the lithium lead vanadium oxide LiPbVO₄ (space group P2₁/m, No. 11) was studied in r2SCAN+rVV10, where its energy above hull equals 46 meV/atom, its cohesive energy equals 5.25 eV/atom, its density equals 5.65 g/cm³ and its formation energy with spin-orbit coupling equals -2.199 eV/atom. the lithium thallium scandium bromide LiTlScBr₅ (space group C2/c, No. 15) was studied in r2SCAN+rVV10, where its energy above hull equals 43 meV/atom, its cohesive energy equals 3.57 eV/atom, its density equals 4.49 g/cm³ and its formation energy with spin-orbit coupling equals -1.591 eV/atom. Within r2SCAN+rVV10, the rubidium lanthanum cerium sulfide Rb₃La₃CeS₈ (space group R3̄m, No. 166) is found to have an energy above hull of 35 meV/atom, a cohesive energy of 5.08 eV/atom and a density of 3.72 g/cm³. Within r2SCAN+rVV10, the lithium lanthanum indium chloride LiLaIn₂Cl₆ (space group C2/m, No. 12) is found to have an energy above hull of 77 meV/atom, a cohesive energy of 3.80 eV/atom and a density of 3.52 g/cm³. Within DFT-r2SCAN, CaTaBO₅ (space group C2/c, No. 15) is found to have an energy above hull of 89 meV/atom, a cohesive energy of 6.85 eV/atom, a density of 5.86 g/cm³ and a formation energy with spin-orbit coupling of -3.044 eV/atom. Within r2SCAN+U, the lithium strontium cerium chloride LiSrCeCl₆ (space group P3̄1c, No. 163) is found to have an energy above hull of 51 meV/atom and a density of 2.89 g/cm³. Within r2SCAN+U, MgMnO(PO₄) (space group Cc, No. 9) is found to have an energy above hull of 46 meV/atom and a density of 3.62 g/cm³. Within r2SCAN+U, Ra2GdNpO6 (space group Fm-3m) is found to have an energy above hull of 0.0 meV/atom and a density of 9.03 g/cm³.